Sr(H2PO2)2 (C2/c), (110) surface, ending in H over half a plane of O and P by r²SCAN+rVV10 → vertical relaxation of surface hydrogen (negative towards the centre of the slab) 0.28 Å
sodium niobium oxide Na11Nb4O16 (C2/m, No. 12) by DFT-r2SCAN → density ρ 3.75 g/cc, formation energy with respect to competing phases 51 meV per atom, cohesive energy per atom 5.05 eV atom⁻¹
α-Sn, under biaxial strain of +4.5% in the (001) plane, other dimensions fixed by DFT-r2SCAN → average nearest-neighbour interatomic distance 2.930 Å, shortest bond length from Sn to its first coordination sphere 2.930 Å, longest Sn–X distance (X = first-shell neighbor) 2.930 Å
C12H8Cl2N2 (P2_1/c, No. 14) by r²SCAN+rVV10 → theoretical direct band gap 2.24 eV
Hf-Co-Al compound Hf4Co3Al16 (P4/mmm, No. 123) by DFT-r2SCAN → total DOS at the Fermi energy calculated with SOC 0.32 per eV per atom, cohesive energy E_c including the spin-orbit interaction 4.54 eV atom⁻¹
BiGaTeO6 (P312), neutral Ga vacancy, Ga-rich by DFT-r2SCAN → defect formation enthalpy ΔH_f 8.9 eV
Ag2ZnSiS4 (I-4) by PET-MAD-S 1.6 (machine-learned potential) → compression modulus 63 GPa
Sn(100)/FeCo(110) by r²SCAN+rVV10 → ideal work of separation (W_sep) 2.55 J m-2, smallest cross-interface atomic separation 2.50 Å, junction contact potential -0.926 eV
magnesium molybdenum nitride Mg3MoN4 (Pmn2_1, No. 31), Mo monovacancy (V_Mo) by DFT-HSE06 (remark: further charges may be stable) → (0/−) defect level above the top of the valence band 3.48 eV, (0/−) defect level below the bottom of the conduction band 0.78 eV, (−/2−) defect level above the top of the valence band 3.77 eV, (−/2−) defect level below the bottom of the conduction band 0.49 eV
BaSrCd2F8 (I-4) by DFT-HSE06 → theoretical direct band gap 6.56 eV, theoretical E_gap with SO coupling 6.56 eV
Hf-Ag-Au-Zn compound Hf3Ag2AuZn6 (Immm, No. 71) by DFT-PBEsol → mean atomic volume 16 A^3/atom
Sr-Pd-Pt-Bi compound SrPdPtBi2 (P2_1/m, No. 11) by r²SCAN+rVV10 → theoretical E_gap 0.0 eV
BiMnO(AsO4) (P-1, No. 2), (001) facet, outermost layer half a plane of O, subsurface Mn by r²SCAN+U → vertical relaxation of surface oxygen (negative towards the centre of the slab) 0.05 Å
Li2BaMnV2O8 (P-3, No. 147), evaluated at temperature T = 300 K by r²SCAN+U → κ_L along a in a single 100 nm grain 2.5 W m⁻¹ K⁻¹, lattice thermal conductivity κ_L of an individual 100 nm crystallite along the b axis 2.5 W m⁻¹ K⁻¹, lattice thermal conductivity along the c axis within a single 100 nm grain 1.9 W m⁻¹ K⁻¹
two-layer pseudowollastonite (CaSiO3) (C2/c, No. 15), free holes by HSE06 + SOC → thermopower S with 1e+18 carriers/cm³ at 600 K 776 μV K⁻¹, thermopower S with 1e+19 carriers/cm³ at 600 K 578 μV K⁻¹, thermopower S with 1e+20 carriers/cm³ at 600 K 379 μV K⁻¹, thermopower S with 1e+21 carriers/cm³ at 600 K 184 μV K⁻¹
TbSCl (P2_1/c, No. 14) by DFT-HSE06 (remark: 4f levels left out) → theoretical direct band gap 3.75 eV